{"formula": "monoclinic Mg2Cd3ZnS6", "sg": "No. 10", "xc": "r²SCAN", "cell volume (12 atoms) [Å³]": 230.7}